Ba3Ti2VO9 (#12)
functional: r2SCAN+U
net magnetic moment μ: 0.00 μ_B/atom

Ta2MnSi3 (#194)
functional: r²SCAN
net magnetic moment μ: 0.18 μ_B/atom

La2InFeO6 (#148)
functional: LDA
remark: not the ground state
net magnetic moment μ: 0.50 μ_B/atom

CuZrF6 (P-1)
functional: HSE
net magnetic moment μ: 0.12 μ_B/atom

EuCrTeO6 (#163)
functional: r²SCAN
net magnetic moment μ: 1.00 μ_B/atom

YMnGe2 (#65)
functional: r²SCAN
net magnetic moment μ: 0.89 μ_B/atom

Mn2Rh3Si (Cmmm)
functional: GGA-PBEsol
net magnetic moment μ: 1.50 μ_B/atom

La3Cu2In (#123)
functional: r²SCAN
net magnetic moment μ: 0.08 μ_B/atom

Sc3As2 (#62)
functional: r²SCAN
net magnetic moment μ: 0.17 μ_B/atom

Ni3Pd2Cu (#123)
functional: r²SCAN
remark: the magnetic order is undecided
net magnetic moment μ: 0.42 μ_B/atom

RbVI3 (#185)
functional: r2SCAN+U+rVV10
net magnetic moment μ: 0.00 μ_B/atom

TaFe6In (P4/mmm)
functional: GGA-PBEsol
net magnetic moment μ: 1.46 μ_B/atom

ZnSc8Ti9N18 (#166)
functional: r²SCAN
net magnetic moment μ: 0.00 μ_B/atom

MgZr2Cu3 (#164)
functional: r²SCAN
net magnetic moment μ: 0.00 μ_B/atom

NaCuCrTe3 (P21/m)
functional: r2SCAN+rVV10
net magnetic moment μ: 0.45 μ_B/atom

AlCrS3 (#36)
functional: r2SCAN+rVV10
net magnetic moment μ: 0.60 μ_B/atom

MnPb2 (#140), lattice fixed to that of MnSn2
functional: rev-vdW-DF2
net magnetic moment μ: 0.76 μ_B/atom

La4CuZnRh2O12 (#2)
functional: r²SCAN
net magnetic moment μ: 0.15 μ_B/atom

HfTaRu2 (#225)
functional: r²SCAN
remark: the magnetic order is undecided
net magnetic moment μ: 0.08 μ_B/atom

Mn5V4O12 (#15)
functional: r2SCAN+U
net magnetic moment μ: 0.14 μ_B/atom

Cs3(SeH)Se (#14)
functional: r2SCAN+rVV10
net magnetic moment μ: 0.00 μ_B/atom

Ti3Mn2Fe (#123), ε_biax = -3% in the (001) plane
functional: LDA (VWN)
net magnetic moment μ: 0.00 μ_B/atom

Ni3TeO6 (R3)
functional: MS2
net magnetic moment μ: 0.20 μ_B/atom

Li2SrBr4 (C2/m)
functional: r2SCAN+rVV10
net magnetic moment μ: 0.00 μ_B/atom